- CaInO6I [P312, No. 149]: r²SCAN+D3(BJ)-ATM cell volume V 121.5 Å³, number of atoms in the cell 9
- B19 VPt: vdW-DF unit-cell volume (4 atoms) 59.36 Å³, volume per atom 14.84 Å³
- Cu8Ga [I4/mmm, No. 139]: PET-OMat-S (machine-learned potential) unit cell volume (18 atoms) 218.6 Å³
- HfNb2Te6 [P-31m, No. 162]: vdW-DF-cx unit cell volume 242.0 Å³, number of formula units Z 1
- Cs2UO4 [I4/mmm, No. 139]: r2SCAN cell volume V (Z = 2) 290.4 Å³
- In5SnSb3Te [P1, No. 1]: PET-OMat-S (machine-learned potential) cell volume 371.7 Å³, number of formula units Z 1
- hexagonal ZnS: r²SCAN+rVV10 unit cell volume 77.44 Å³, number of formula units Z 2
- Mo5Mn [Cmmm, No. 65]: r2SCAN volume of the conventional unit cell 183.0 Å³, number of atoms in the cell 12
- Ga3Te2Se [C2/m, No. 12]: PET-MAD-S 1.6+D3(BJ) (machine-learned potential) volume of the conventional unit cell 695.4 Å³, number of atoms in the cell 24, volume per atom 28.98 Å³
- Mg4RhNi2Ag [R-3m, No. 166]: PBEsol unit cell volume (hexagonal axes) 356.9 Å³, number of formula units Z 3
- BaSr2SnS4 [Cm, No. 8]: r²SCAN+rVV10 unit cell volume 457.4 Å³, number of formula units Z 2, volume per atom 28.59 Å³
- Ca3Pd4Si4 [Immm, No. 71]: r2SCAN conventional cell volume 424.6 Å³, number of atoms in the cell 22, volume per atom 19.30 Å³
- WMoS3Se [Cm]: MACE-MPA-0+D3(BJ) (machine-learned potential) cell volume V 221.0 Å³, number of formula units Z 2
- In3Al2As2NP2 [Cm]: PET-OMAD-S (machine-learned potential) cell volume V 433.6 Å³, number of formula units Z 2, volume per atom 21.68 Å³
- BiNi2Te3 [C2/m, No. 12]: r²SCAN+rVV10 cell volume V 562.1 Å³, number of formula units Z 4
- Co2Al2SiGe [Imma, No. 74]: r²SCAN+rVV10 unit cell volume 325.2 Å³, number of formula units Z 4
- TiO2 [P3121]: SevenNet-0 (machine-learned potential) unit cell volume 172.8 Å³, number of atoms in the cell 9, volume per atom 19.20 Å³
- TiAuGa [F-43m]: r2SCAN cell volume V (12 atoms) 221.5 Å³
- ullmannite-type IrSbSe [P213]: r²SCAN+rVV10 volume of the unit cell (12 atoms) 239.2 Å³
- BaAu2F12 [P-4m2, No. 115]: PET-MAD-S 1.6+D3(BJ) (machine-learned potential) conventional cell volume 253.8 Å³, number of formula units Z 1
- CsKH2F4 [I422, No. 97]: PET-MAD-S 1.6 (machine-learned potential) unit cell volume 258.7 Å³, number of formula units Z 2
- PbNbNO2 [I4cm, No. 108]: TM cell volume V (20 atoms) 273.8 Å³
- Al2TeS [P4/mmm, No. 123]: r2SCAN unit cell volume 85.81 Å³, number of formula units Z 1, volume per atom 21.45 Å³
- monoclinic La2Ti2O7: rev-vdW-DF2 volume of the conventional unit cell 558.8 Å³, number of formula units Z 4, volume per atom 12.70 Å³
- GeTiO3 [P4mm, No. 99]: PET-MAD-S 1.6 (machine-learned potential) volume of the conventional unit cell 63.85 Å³, number of atoms in the cell 5, volume per atom 12.77 Å³
- ScTi3N5 [Cmcm]: r2SCAN unit cell volume (Z = 4) 367.6 Å³
- PbSiC2 [R3m]: SevenNet-l3i5 (machine-learned potential) conventional cell volume (hexagonal axes) 168.8 Å³, number of formula units Z 3, volume per atom 14.07 Å³
- LiC2O2 [C2/m, No. 12]: MACE-MPA-0 (machine-learned potential) unit-cell volume (20 atoms) 234.8 Å³, volume per atom 11.74 Å³
- AgFe2Br6Cl2 [P-1, No. 2]: r²SCAN+U+rVV10 conventional cell volume (11 atoms) 346.5 Å³
- BaRu2S4O2 [C2]: PBEsol conventional cell volume 355.0 Å³, number of formula units Z 2
- La2NiMnO6 [Fm-3m, No. 225]: r2SCAN unit cell volume (40 atoms) 456.0 Å³
- Pb4CdSTe4 [R3m, No. 160]: r2SCAN conventional cell volume (hexagonal axes, Z = 3) 950.0 Å³